First-principles data

Formula; Space group; Theory; Result
B20 SnRh; -; DFT (PBE); volume of the conventional unit cell (8 atoms) 140.9 Å³
MgHg2PbTe4; I-4; DFT (r2SCAN); volume of the conventional unit cell (Z = 2) 608.0 Å³
PdRbCsSi2; P3m1; DFT (PBEsol); volume of the conventional unit cell (5 atoms) 207.7 Å³
Al3P2As; P-4m2; GFN1-xTB (tight binding); "volume of the conventional unit cell (12 atoms) 257.5 Å³; volume per atom 21.45 Å³"
RhSr4Br5; C2/m; r²SCAN+rVV10; "volume of the conventional unit cell 682.0 Å³; number of atoms in the cell 20"
Zr2HfN4; I-42d; DFT (r2SCAN); "volume of the conventional unit cell 308.0 Å³; number of atoms in the cell 28; volume per atom 11.00 Å³"
Mo4Zr4GeSiC6; P-6m2; DFT (r2SCAN); volume of the conventional unit cell (16 atoms) 206.4 Å³
SnTi2; I4/mmm; DFT-LDA; volume of the conventional unit cell (6 atoms) 103.1 Å³
MoNbC; P4/nmm; DFT (PBEsol); "volume of the conventional unit cell 76.44 Å³; number of atoms in the cell 6"
CrSrRbO4; P2_1/m; r²SCAN+U; "volume of the conventional unit cell 254.9 Å³; number of atoms in the cell 14"
Zn3MnSeTe3; Amm2; PET-OMat-S (machine-learned potential); volume of the conventional unit cell (Z = 2) 455.9 Å³
SnWSe4; P2/m; rev-vdW-DF2; "volume of the conventional unit cell 143.9 Å³; number of formula units Z 1; volume per atom 23.99 Å³"
LaCo2Ge2; I4/mmm; DFT (r2SCAN); "volume of the conventional unit cell 173.4 Å³; number of formula units Z 2"
CoGeSi; F-43m; r²SCAN+rVV10; "volume of the conventional unit cell 160.6 Å³; number of formula units Z 4; volume per atom 13.38 Å³"
GeBPO5; C2/c; r²SCAN+rVV10; "volume of the conventional unit cell (64 atoms) 825.6 Å³; volume per atom 12.90 Å³"
Ga2ScTh2; P4/mbm; DFT (r2SCAN); volume of the conventional unit cell (Z = 2) 254.1 Å³
platinum; -; DFT-LDA; volume of the conventional unit cell (4 atoms) 58.81 Å³
Zn2SSe; R3m; PET-OMat-S (machine-learned potential); "volume of the conventional unit cell (hexagonal axes) 262.6 Å³; number of formula units Z 3; volume per atom 21.88 Å³"
BaCdSn; C2/m; DFT (r2SCAN); "volume of the conventional unit cell (Z = 4) 384.1 Å³; volume per atom 32.01 Å³"
CdHg2S3; Cmc21; DFT (PBEsol); "volume of the conventional unit cell 603.3 Å³; number of formula units Z 4"
Pt2Co4IrPd; P2/m; DFT (PBEsol); volume of the conventional unit cell (Z = 1) 102.8 Å³
Zn2SrCl4F2; C2/m; DFT (r2SCAN); "volume of the conventional unit cell 386.6 Å³; number of atoms in the cell 18; volume per atom 21.48 Å³"
Zn2MgO3; Imm2; DFT (r2SCAN); volume of the conventional unit cell (Z = 2) 141.6 Å³
Heusler GaMnCo2; -; DFT (r2SCAN); "volume of the conventional unit cell 183.0 Å³; number of atoms in the cell 16"
K2RuBr6; C2/m; PET-OMat-S (machine-learned potential); volume of the conventional unit cell (18 atoms) 585.9 Å³
Pb2FeSb; C2/m; r²SCAN+rVV10; "volume of the conventional unit cell 2427 Å³; number of formula units Z 24"
Cs2LiDyBr6; P4/mmm; DFT (PBEsol); "volume of the conventional unit cell 330.4 Å³; number of formula units Z 1"
wurtzite magnesium selenide; P6_3mc; CHGNet 0.3.0 (machine-learned potential); "volume of the conventional unit cell (4 atoms) 109.0 Å³; volume per atom 27.24 Å³"
OsLi3H7; Cm; DFT (r2SCAN); volume of the conventional unit cell (22 atoms) 172.3 Å³
Hf2VS2Se4; Cm; rev-vdW-DF2; volume of the conventional unit cell (18 atoms) 399.7 Å³
TiTl4O4; I-4; r²SCAN+rVV10; "volume of the conventional unit cell 370.6 Å³; number of formula units Z 2"
Ga2Cr5C3; R-3m; PET-OMat-S (machine-learned potential); "volume of the conventional unit cell (hexagonal axes) 320.6 Å³; number of atoms in the cell 30; volume per atom 10.69 Å³"